First-principles data

With r²SCAN, we obtain for FeRbS3U (Cmcm) a V/N of 25.4 Å³/atom.
Calculations on MoO6Ra2Zn (Fm-3m) with r²SCAN yield an energy above hull (E_hull) of 11 meV per atom, a cohesive energy of 5.20 eV atom⁻¹, a mass per unit volume of 8.45 g/cm³ and a heat of formation with spin-orbit effects included of -2.496 eV atom⁻¹.
Calculations on SrGe3 (I4/mmm) with r²SCAN yield an interband contribution to ε_2 at 0.5 eV of 125, an interband contribution to ε_2 at 0.75 eV of 55, an interband contribution to ε_2 at 1 eV of 30, an interband contribution to ε_2 at 1.25 eV of 24, an interband contribution to ε_2 at 1.5 eV of 20 and an interband contribution to ε_2 at 2 eV of 15.
Calculations on WMo4Cr (P4/mmm) with r²SCAN yield a ⟨q_Bader⟩(W) of -0.08 e, a ⟨q_Bader⟩(Mo) of -0.03 e and a ⟨q_Bader⟩(Cr) of 0.21 e.
Calculations on an isolated sheet of BrClZr (P2_1/m) (1 layer) with r2SCAN+D3(BJ)-ATM yield a cleavage energy of 0.21 J m-2.
With r2SCAN with HSE06 band edges, we obtain for an interstitial H atom in zircon-type lutetium orthovanadate (I4_1/amd) a 300 K emission peak width (FWHM) for capture of a VBM hole by the 0 charge state of 0.72 eV.
Calculations on HfMnCo4 (F-43m) with r²SCAN yield a volume dependence of the magnetic moment, ∂ln m/∂ln V of 0.90 and an inverse volume compressibility of 173 GPa.
With r²SCAN, we obtain for YAuSe2 (P-421m) a principal EFG component V_zz at the Y site of -3.00 ×10²¹ V/m², an EFG asymmetry (Y) of 0.63, a principal EFG component V_zz at the Se site of 17.5 ×10²¹ V/m² and an EFG asymmetry (Se) of 0.86.